Calculated properties

Q: What does r2SCAN meta-GGA give for Ag3BSe4 (space group Pmn21)?
A: The cell volume per atom is 22.2 Å3/atom.

Q: What does r2SCAN+U give for Ra2CuGe2O7 (space group P-421m)?
A: The E_hull is 21 meV/atom, the calculated density is 6.24 g/cm³ and the E_form (SOC) is -2.218 eV atom⁻¹.

Q: What does r2SCAN meta-GGA give for Ba2InGaO5 (space group Imma)?
A: The number of 4s electrons per gallium atom in filled states is 0.5, the band center ε_4s − E_VBM of occupied Ga states is -6.10 eV, the number of 4p electrons per gallium atom in filled states is 0.9, the band center ε_4p − E_VBM of occupied Ga states is -3.65 eV, the number of 2p electrons per oxygen atom in filled states is 5.1 and the band center ε_2p − E_VBM of occupied O states is -2.01 eV.

Q: What does vdW-DF-C09 give for CoCu5 (space group P4/mmm) (on the lattice of CoPt5)?
A: The total magnetic moment per atom is 0.30 μB/atom.